* ordered W<sub>0.5</sub>Mo<sub>0.5</sub>O<sub>3</sub> (Pc): r²SCAN+rVV10 (remark: without LO-TO splitting) highest zone-center phonon frequency 1045 cm⁻¹